DFT results

At the r²SCAN with HSE06 band edges level, a N-for-O substitution in anatase TiO2 (space group No. 141) (remark: further charges may be stable) shows an E_ZPL (electron capture, initial charge 0) of 1.97 eV, a Franck-Condon shift d_FC for capture of an electron by a center of charge 0 of 1.07 eV, an average phonon energy ⟨ħω⟩ for electron trapping at a defect of charge 0 of 66 meV, a S (Huang–Rhys, lower bound) for e⁻ capture at q = 0 of 16.3, a classical activation energy for non-radiative electron capture by a centre of charge 0 of 0.19 eV and a photoluminescence peak energy for radiative recombination of a conduction-band electron with the defect in charge state 0 of 0.91 eV.
According to r²SCAN with HSE06 band edges, a Se-site vacancy in monoclinic Cu2CdSiSeS3 (space group No. 8) has a ZPL position for hole capture by a center of charge -1 of 1.86 eV, a reorganization energy for hole capture by the q = -1 defect of 0.48 eV, a mean phonon energy of the q → q + 1 hole-capture transition with q = -1 of 16 meV, a lower limit on the Huang–Rhys factor for hole capture by a center of charge -1 of 29.1, a classical barrier ΔE_b for non-radiative hole capture in the -1 charge state of 1.01 eV and a photoluminescence peak energy for radiative recombination of a valence-band hole with the defect in charge state -1 of 1.38 eV.
At the r²SCAN with HSE06 band edges level, Mn on Al's site in Al5As3S3 (space group Pmm2) (site 2h at 0.5 0.18 0.5) shows an E_ZPL (electron capture, initial charge 0) of 1.51 eV, a Franck-Condon shift d_FC for capture of an electron by a center of charge 0 of 0.22 eV, an average phonon energy ⟨ħω⟩ for electron trapping at a defect of charge 0 of 40 meV and a photoluminescence peak energy for radiative recombination of a conduction-band electron with the defect in charge state 0 of 1.30 eV.
According to r²SCAN+rVV10 with HSE06 band edges, a F-for-S substitution in trigonal Mg2Ga2SeS4 (space group No. 164) (site 2d at 1/3 2/3 0.81) has an E_ZPL (electron capture, initial charge 0) of 0.53 eV, a Franck-Condon shift d_FC for capture of an electron by a center of charge 0 of 0.73 eV, an average phonon energy ⟨ħω⟩ for electron trapping at a defect of charge 0 of 32 meV, a S (Huang–Rhys, lower bound) for e⁻ capture at q = 0 of 22.6 and a classical activation energy for non-radiative electron capture by a centre of charge 0 of 0.01 eV.
At the r²SCAN with HSE06 band edges level, a native O interstitial in rhombohedral La6MoO12 (space group No. 148) shows a ZPL position for hole capture by a center of charge -1 of 2.16 eV and a reorganization energy for hole capture by the q = -1 defect of 2.08 eV.
According to r²SCAN with HSE06 band edges, a La-site vacancy in orthorhombic La3BO3N2 (space group No. 62) (site 4c at 0.13 0.25 0.73) has an E_ZPL (electron capture, initial charge -2) of 1.06 eV, a Franck-Condon shift d_FC for capture of an electron by a center of charge -2 of 0.84 eV, an average phonon energy ⟨ħω⟩ for electron trapping at a defect of charge -2 of 69 meV, a S (Huang–Rhys, lower bound) for e⁻ capture at q = -2 of 12.1 and a classical activation energy for non-radiative electron capture by a centre of charge -2 of 0.01 eV.
According to r²SCAN+rVV10 with HSE06 band edges, a Se-site vacancy in triclinic GaSe2 (space group No. 1) (site 1a at 0.5 0.89 0.24) (remark: From another starting structure this defect rearranged the whole cell, so a lower form exists, its energies are upper limits, and its levels may be wrong) has a ZPL position for hole capture by a center of charge -1 of 1.02 eV, a reorganization energy for hole capture by the q = -1 defect of 0.52 eV, a mean phonon energy of the q → q + 1 hole-capture transition with q = -1 of 15 meV, a lower limit on the Huang–Rhys factor for hole capture by a center of charge -1 of 35.0, a classical barrier ΔE_b for non-radiative hole capture in the -1 charge state of 0.12 eV and a photoluminescence peak energy for radiative recombination of a valence-band hole with the defect in charge state -1 of 0.49 eV.
At the r²SCAN with HSE06 band edges level, a C-for-O substitution in 3R-LaCuO2 shows a ZPL position for hole capture by a center of charge -1 of 2.46 eV, a reorganization energy for hole capture by the q = -1 defect of 0.52 eV, a mean phonon energy of the q → q + 1 hole-capture transition with q = -1 of 43 meV, a lower limit on the Huang–Rhys factor for hole capture by a center of charge -1 of 12.0 and a photoluminescence peak energy for radiative recombination of a valence-band hole with the defect in charge state -1 of 1.94 eV.
At the r²SCAN+rVV10 with HSE06 band edges level, interstitial Y in YAuS2 (space group R-3m) (remark: further charges may be stable) shows an E_ZPL (electron capture, initial charge +3) of 1.81 eV, a Franck-Condon shift d_FC for capture of an electron by a center of charge +3 of 0.56 eV, a photoluminescence peak energy for radiative recombination of a conduction-band electron with the defect in charge state +3 of 1.25 eV and a 300 K emission peak width (FWHM) for capture of a CBM electron by the +3 charge state of 0.40 eV.
At the r²SCAN with HSE06 band edges level, a native Cu interstitial in rhombohedral CuScO2 shows a ZPL position for hole capture by a center of charge 0 of 2.62 eV, a reorganization energy for hole capture by the q = 0 defect of 0.44 eV, a photoluminescence peak energy for radiative recombination of a valence-band hole with the defect in charge state 0 of 2.18 eV and a 300 K emission peak width (FWHM) for capture of a VBM hole by the 0 charge state of 0.40 eV.
According to r²SCAN with HSE06 band edges, an O-site vacancy in orthorhombic Ca2TiO4 (space group No. 62) (site 4c at 0.05 0.25 0.72) (remark: further charges may be stable) has a ZPL position for hole capture by a center of charge +1 of 3.04 eV, a reorganization energy for hole capture by the q = +1 defect of 2.21 eV, a mean phonon energy of the q → q + 1 hole-capture transition with q = +1 of 35 meV, a lower limit on the Huang–Rhys factor for hole capture by a center of charge +1 of 63.2 and a classical barrier ΔE_b for non-radiative hole capture in the +1 charge state of 0.08 eV.
According to r²SCAN with HSE06 band edges, P on Si's site in clinoenstatite (MgSiO3) (space group P21/c) (site 4e at 0.05 0.16 0.82) has a ZPL position for hole capture by a center of charge -1 of 4.40 eV, a reorganization energy for hole capture by the q = -1 defect of 1.93 eV, a mean phonon energy of the q → q + 1 hole-capture transition with q = -1 of 66 meV, a lower limit on the Huang–Rhys factor for hole capture by a center of charge -1 of 29.1, a classical barrier ΔE_b for non-radiative hole capture in the -1 charge state of 0.79 eV and a photoluminescence peak energy for radiative recombination of a valence-band hole with the defect in charge state -1 of 2.47 eV.
According to r²SCAN with HSE06 band edges, O vacancy in epsilon-Ag2V4O11 (space group C2/m) (site 4i at 0.18 0 0.02) (remark: further charges may be stable) has a ZPL position for hole capture by a center of charge +1 of 1.49 eV, a reorganization energy for hole capture by the q = +1 defect of 0.45 eV, a mean phonon energy of the q → q + 1 hole-capture transition with q = +1 of 78 meV, a lower limit on the Huang–Rhys factor for hole capture by a center of charge +1 of 5.8, a classical barrier ΔE_b for non-radiative hole capture in the +1 charge state of 0.59 eV and a photoluminescence peak energy for radiative recombination of a valence-band hole with the defect in charge state +1 of 1.03 eV.
At the r²SCAN with HSE06 band edges level, a C-for-O substitution in tetragonal Sn2O(SO4) (space group No. 114) (site 8e at 0.17 0.19 0.65) shows an E_ZPL (electron capture, initial charge -1) of 2.33 eV, a Franck-Condon shift d_FC for capture of an electron by a center of charge -1 of 1.04 eV, an average phonon energy ⟨ħω⟩ for electron trapping at a defect of charge -1 of 62 meV, a classical activation energy for non-radiative electron capture by a centre of charge -1 of 0.40 eV, a photoluminescence peak energy for radiative recombination of a conduction-band electron with the defect in charge state -1 of 1.29 eV and a 300 K emission peak width (FWHM) for capture of a CBM electron by the -1 charge state of 0.66 eV.
At the r²SCAN+rVV10 with HSE06 band edges level, a Cd-site vacancy in monoclinic ordered Mg0.5Cd0.5Te0.75Se0.25 (space group No. 5) (remark: further charges may be stable) shows an E_ZPL (electron capture, initial charge -1) of 1.06 eV, a Franck-Condon shift d_FC for capture of an electron by a center of charge -1 of 0.42 eV, an average phonon energy ⟨ħω⟩ for electron trapping at a defect of charge -1 of 20 meV, a S (Huang–Rhys, lower bound) for e⁻ capture at q = -1 of 21.2, a classical activation energy for non-radiative electron capture by a centre of charge -1 of 0.25 eV and a photoluminescence peak energy for radiative recombination of a conduction-band electron with the defect in charge state -1 of 0.64 eV.
At the r²SCAN with HSE06 band edges level, a N antisite on the Ge site in chalcopyrite BeGeN2 shows an E_ZPL (electron capture, initial charge +1) of 2.36 eV, a Franck-Condon shift d_FC for capture of an electron by a center of charge +1 of 2.39 eV, an average phonon energy ⟨ħω⟩ for electron trapping at a defect of charge +1 of 47 meV, a S (Huang–Rhys, lower bound) for e⁻ capture at q = +1 of 50.6 and a classical activation energy for non-radiative electron capture by a centre of charge +1 of 0.00 eV.